Simulation summary

Formula  Symmetry  System  expt.  Theory  Remark  Result
BN  F-43m  -1% biaxial strain in the (001) plane  -  DFT-LDA  -  direction-averaged hole mass m<sub>h</sub> (harmonic mean) 0.530 m_0
PbNb<sub>2</sub>O<sub>6</sub>  P-31m, No. 162  -  -  r2SCAN meta-GGA  -  direction-averaged hole mass m<sub>h</sub> (harmonic mean) 0.670 m_0
zincite (ZnO)  -  at 8 gigapascals  ZnO (P63mc) at ambient pressure: hole mass 0.59 m_e (overall value)  GLLB-SC  -  direction-averaged hole mass m<sub>h</sub> (harmonic mean) 0.685 m_0
zinc blende Si<sub>0.5</sub>Ge<sub>0.5</sub>  F-43m, No. 216  at 2 gigapascals  -  optB86b-vdW  -  direction-averaged hole mass m<sub>h</sub> (harmonic mean) 0.152 m_0
ordered Mg<sub>0.5</sub>Zn<sub>0.5</sub>Se  P3m1, No. 156  -  -  MS2  -  direction-averaged hole mass m<sub>h</sub> (harmonic mean) 0.387 m_0
CrF<sub>2</sub>  P2<sub>1</sub>/c, No. 14  uniaxially strained by +2.25% along [100]  -  DFT (PBE)  doubtful  direction-averaged hole mass m<sub>h</sub> (harmonic mean) 6.284 m_0
AlB2N3  Fmm2  -  -  r2SCAN+rVV10  -  direction-averaged hole mass m<sub>h</sub> (harmonic mean) 1.099 m_0
ordered Ba<sub>0.5</sub>Sr<sub>0.5</sub>O<sub>2</sub>  Pmmn, No. 59  2/2 SL  -  DFT (PBEsol)  doubtful  direction-averaged hole mass m<sub>h</sub> (harmonic mean) 2.960 m_0
SrAlGeH  P3m1, No. 156  +1% biaxial strain parallel to (0001)  -  DFT (PBE)  -  direction-averaged hole mass m<sub>h</sub> (harmonic mean) 0.951 m_0; energy relative to the unstrained structure 1.693 meV/atom; mean biaxial stress (tension positive) 1.458 GPa
2H delafossite AgAlO<sub>2</sub>  -  -  -  DFT (PBEsol)  doubtful  direction-averaged hole mass m<sub>h</sub> (harmonic mean) 2.332 m_0
griceite (LiF)  -  +1% biaxial strain parallel to (111)  -  DFT (PBE)  doubtful  direction-averaged hole mass m<sub>h</sub> (harmonic mean) 2.422 m_0
Cd<sub>3</sub>ZnTe<sub>2</sub>Se<sub>2</sub>  Amm2, No. 38  uniaxially strained by -1.2% along [001]  -  r2SCAN meta-GGA  -  direction-averaged hole mass m<sub>h</sub> (harmonic mean) 0.221 m_0; energy relative to the unstrained structure 0.412 meV/atom; longitudinal stress in uniaxial tension (+) or compression (−) -0.314 GPa
LiYTe<sub>2</sub>  R-3m, No. 166  -  -  WC  -  direction-averaged hole mass m<sub>h</sub> (harmonic mean) 0.455 m_0
HAlO<sub>2</sub>  Pmn2<sub>1</sub>, No. 31  -  -  DFT (PBEsol)  doubtful  direction-averaged hole mass m<sub>h</sub> (harmonic mean) 0.903 m_0
CsRbLi<sub>4</sub>Cl<sub>6</sub>  C2/m, No. 12  -  -  DFT (PBE)  -  direction-averaged hole mass m<sub>h</sub> (harmonic mean) 1.276 m_0
ordered Cd<sub>0.5</sub>Zn<sub>0.5</sub>S  P-4m2, No. 115  -  -  DFT (PBEsol)  -  direction-averaged hole mass m<sub>h</sub> (harmonic mean) 0.313 m_0; shear modulus (VRH average) 24.23 GPa; Hill Young's modulus E<sub>H</sub> 65.07 GPa; elastic modulus C<sub>11</sub> 107.7 GPa; elastic modulus C<sub>12</sub> 37.73 GPa